We ran r²SCAN+rVV10 on KNO₂W (space group No. 99) and found that its magnetization M is 0.00 μ_B/atom.